DFT results

Task: estimate the DFT-HSE06 result for scandium oxyiodide (No. 14).
Answer: total spin moment 0.00 μB per formula unit

Q: What does DFT-r2SCAN give for RbAl(SeO4)2 (P-3)?
A: The magnetic moment is 0.00 μB/formula unit.

Task: estimate the r²SCAN+rVV10 result for W2TeSe3 (No. 160).
Answer: total spin moment 0.00 μB per formula unit

Q: What does DFT-r2SCAN give for gamma-titanium aluminide (No. 123)?
A: The net magnetic moment per f.u. is 0.00 μ_B.

Q: What does DFT-PBEsol give for BaVCoP2 (No. 119)?
A: The net magnetic moment is 0.46 μB per formula unit.

Q: What does r²SCAN+rVV10 give for AlTiS3 (I41/amd) (remark: the magnetic order is undecided)?
A: The magnetic moment is 0.00 μB per formula unit.

Q: What does DFT-r2SCAN give for LaSc6Zr2 (No. 187)?
A: The net magnetic moment is 3.3 μB/formula unit.

Task: estimate the OFR2 result for CoNi3Al2 (No. 8) (remark: another spin order may be lower).
Answer: magnetic moment 1.33 μB/formula unit

Q: What does DFT-r2SCAN give for Ce4N3 (No. 221) (remark: the magnetic order is undecided)?
A: The total magnetic moment per formula unit is 0.31 μB.

Q: What does DFT-PBEsol give for IrCo8 (No. 139)?
A: The magnetic moment is 13.22 μB/formula unit.

Q: What does r²SCAN+rVV10 give for BaPd2P4 (No. 139)?
A: The total magnetic moment is 0.00 μB per formula unit.

Q: What does r²SCAN+rVV10 give for Sc2TaRu5Si2 (No. 127)?
A: The net magnetic moment is 0.00 μB/formula unit.

Task: estimate the DFT-r2SCAN result for Rh6Ni5 (No. 2) (remark: doubtful).
Answer: magnetic moment 8.43 μB/formula unit

Q: What does r²SCAN+U give for MgNiF6 (No. 148)?
A: The magnetic moment is 0.00 μB/formula unit.

Task: estimate the r²SCAN+rVV10 result for Tl2ZnSnTe4 (No. 121).
Answer: total magnetic moment per formula unit 0.00 μB

Task: estimate the r²SCAN+rVV10 result for Pd7WSe16 (R-3).
Answer: total spin moment per formula unit 0.00 μB